Calculated properties

Fe3Al in Fm-3m by a learned potential, harmonic, at constant volume, on a structure that the potential relaxed and DFT didn't -> harmonic phonon heat capacity at 298 K calculated with a machine-learned potential 89.2 J/(mol K)